{"compound": "Y2Te3", "space_group": "R-3m", "method": "vdW-DF3-opt2", "volume of the unit cell (hexagonal axes) [Å³]": 506.4, "number of formula units Z": 3}
{"compound": "Ca2LaMg2", "space_group": "Cmcm", "method": "r2SCAN meta-GGA", "volume of the unit cell (Z = 4) [Å³]": 673.4}
{"compound": "MnCo2Ni", "space_group": "P4/mmm", "method": "DFT (PBEsol)", "volume of the unit cell (4 atoms) [Å³]": 41.25}
{"compound": "La5Sn2Bi", "space_group": "I4/mcm", "method": "r2SCAN meta-GGA", "volume of the unit cell (Z = 4) [Å³]": 1095}
{"compound": "Mg2SnGeSe6", "space_group": "R3", "method": "vdW-DF-cx", "volume of the unit cell (hexagonal axes, 30 atoms) [Å³]": 727.8}
{"compound": "Ti3AlB", "space_group": "Pm-3m", "method": "DFT (PBE)", "volume of the unit cell [Å³]": 77.76, "number of formula units Z": 1}
{"compound": "Ir3Zn", "space_group": "Imm2", "method": "r2SCAN meta-GGA", "volume of the unit cell [Å³]": 112.2, "number of formula units Z": 2}
{"compound": "Y4AsS3", "space_group": "Pm-3m", "method": "r2SCAN meta-GGA", "volume of the unit cell [Å³]": 176.5, "number of atoms in the cell": 8}
{"compound": "In2AlGaS4", "space_group": "P1", "method": "PET-OMAD-S (machine-learned potential)", "volume of the unit cell (8 atoms) [Å³]": 185.5}
{"compound": "RbTbTe2", "space_group": "R-3m", "method": "r²SCAN+rVV10", "volume of the unit cell (hexagonal axes) [Å³]": 442.4, "number of atoms in the cell": 12}
{"compound": "InAlPAs", "space_group": "R3m", "method": "GFN1-xTB (tight binding)", "volume of the unit cell (hexagonal axes, 12 atoms) [Å³]": 283.0}
{"compound": "zinc-blende CdSe", "space_group": "F-43m", "method": "SOGGA", "volume of the unit cell [Å³]": 223.5, "number of formula units Z": 4, "volume per atom [Å³]": 27.94}